r²SCAN gives Zr$_4$AuC$_2$As [P$\bar{6}$m2, No. 187] an As-site V$_{zz}$ of -4.07 ×10²¹ V/m², an asymmetry parameter η of the As EFG tensor of 0.00, a magnitude of e²qQ/h at the As site of 30.6 MHz and a position of the highest-frequency peak in the arsenic NQR spectrum of 15.3 MHz. r²SCAN predicts that Sc$_8$Al$_2$Sn [C2/m, No. 12] has an Al-site V$_{zz}$ of 0.43 ×10²¹ V/m², an asymmetry parameter η of the Al EFG tensor of 0.37, a magnitude of e²qQ/h at the Al site of 1.51 MHz, a position of the highest-frequency peak in the aluminum NQR spectrum of 0.441 MHz, a Sn-site V$_{zz}$ of -4.05 ×10²¹ V/m² and an asymmetry parameter η of the Sn EFG tensor of 0.12.